DFT results

In6P5As (space group P3m1) by PET-OMat-S (machine-learned potential) -> unit cell volume (Z = 1) 323.6 Å³
Mn-Co-Pt-Ni compound Mn3CoPtNi5 (space group Pm) by PBEsol -> unit cell volume (10 atoms) 115.7 Å³
cesium nickel antimonide (CsNi2Sb2) (space group I4/mmm) by r2SCAN -> volume of the conventional unit cell 274.5 Å³, number of atoms in the cell 10
ordered Hg0.4Zn0.6S0.8Se0.2 (space group Imm2) by PBEsol -> cell volume (20 atoms) 441.7 Å³
titanium tin oxide (TiSn3O8) (space group P3m1) by PBEsol -> conventional cell volume (Z = 1) 331.3 Å³, volume per atom 27.61 Å³
zirconium platinum selenide (ZrPt2Se6) (space group P-3m1) by r²SCAN+D3(BJ)-ATM -> volume of the conventional unit cell 205.7 Å³, number of atoms in the cell 9, volume per atom 22.85 Å³
Au-Al compound AuAl (space group P-6m2) by PET-OMAD-S (machine-learned potential) -> unit cell volume (2 atoms) 36.42 Å³
Fe-Pt compound Fe4Pt5 (space group I4/mmm) by r2SCAN -> unit cell volume (18 atoms) 255.8 Å³, volume per atom 14.21 Å³
HfPd9Si2 (space group P4/mmm) by PBEsol -> cell volume V 173.4 Å³, number of atoms in the cell 12
Gd-Zn-Cu compound Gd2Zn2Cu (space group C2/m) by r2SCAN (remark: doubtful: it relaxed to a cell whose proportions differ from the given one's by over 8%) -> conventional cell volume (Z = 4) 422.0 Å³
Na2ZnGeS4 (space group I-4) by r²SCAN+rVV10 -> cell volume V 355.5 Å³, number of formula units Z 2
Hf-Mn-Pt compound HfMnPt2 (space group I4/mmm) by r2SCAN -> conventional cell volume 129.7 Å³, number of atoms in the cell 8, volume per atom 16.21 Å³
α-tantalum by PBE -> unit cell volume (2 atoms) 36.45 Å³
Ru-Ir compound Ru3Ir (space group Immm) by PBEsol -> volume of the unit cell 112.5 Å³, number of formula units Z 2
yttrium zirconium tin carbide (YZrSnC) (space group P63mc) by r2SCAN -> conventional cell volume 159.7 Å³, number of formula units Z 2
yttrium iron silicide (Y9Fe10Si10) (space group Immm) by PBE -> volume of the unit cell (Z = 2) 969.8 Å³